According to harmonic phonons in HSE06 (as a correction to r²SCAN's), PaLiO3 in Cmcm, no. 63 (element: O) has an rms vibrational amplitude of oxygen along a single axis at 0 K with the HSE06 hybrid functional of 0.0563 Å and an rms vibrational amplitude of oxygen along a single axis at 298 K with the HSE06 hybrid functional of 0.083 Å. According to r²SCAN+U, PdNiCaO4 in Imma, no. 74 has a number of 3d electrons per nickel atom in filled states of 8.2, a nickel 3d band centre (filled states only, valence band top at zero) of -3.01 eV, a number of 4d electrons per palladium atom in filled states of 7.9, a palladium 4d band centre (filled states only, valence band top at zero) of -4.43 eV, a number of 2p electrons per oxygen atom in filled states of 5.1 and an oxygen 2p band centre (filled states only, valence band top at zero) of -3.52 eV. According to r²SCAN+rVV10, ZrCu2TlCl8 in P-1, no. 2 has a conduction-band density-of-states effective mass of 5.7 m₀, an effective density of states for electrons at T = 300 K of 3.4e+20 per cm³, a gap to the next-higher conduction band in the same spin channel of 1.78 eV, a hole effective mass mh* of 6.6 m₀, a DOS effective mass m*_DOS (holes) of 6.5 m₀ and a valence-band effective DOS at 300 K of 4.2e+20 per cm³. At the PBEsol level, NiPt5Fe4 in P4/mmm, no. 123 shows a lattice parameter along the a axis of 2.685 Å and a c-axis length of 18.45 Å.